Calculated properties

## Sr3Al3Si2NbO14 (P321)
r2SCAN results
unit cell volume: 294.4 Å³
number of atoms in the cell: 23

## GeSi$_6$C$_6$Sn (R3m)
PBEsol results
volume of the unit cell (hexagonal axes): 511.8 Å³
number of formula units Z: 3